DFT results

Task: estimate the hybrid DFT (HSE06) result for Sr2ZnO3 in No. 62.
Answer: calculated least direct gap 4.30 eV and calculated band gap with spin-orbit coupling 4.29 eV